First-principles data

## Pt2 Sn2 Y1 [P4/nmm, #129]
r2SCAN results
unscreened plasma energy of the conduction electrons: 5.08 eV
minimum Drude plasma frequency over polarization directions: 4.95 eV
lowest volume plasmon energy Ep: 13.47 eV
Q_LSP (−ε′/ε″) at 633 nm: 0.29
solar-weighted absorptance of an optically thick sample: 43 %
visible light transmittance of a 10 nm film: 35 %

## Ga6 Mg1 Zn1 [P4/mmm, #123]
PBEsol results
electronic DOS in a window of about ±0.2 eV centered on the Fermi energy: 0.353 states/eV per atom
Hill shear modulus: 5.77 GPa
isotropic Young's modulus in the Voigt–Reuss–Hill (VRH) scheme: 16.78 GPa
elastic modulus C11: 76.67 GPa
elastic modulus C12: 57.22 GPa
elastic modulus C13: 50.38 GPa

## La2 Rh2 Sb1 [P4/mbm, #127]
r2SCAN results
ε2 at 3 eV excluding the intraband (Drude) term: 15
ε2 at 5 eV excluding the intraband (Drude) term: 9.1

## Hf1 V1 Zn4 [F-43m, #216]
r2SCAN results
magnetic moment: 0.47 μ_B/atom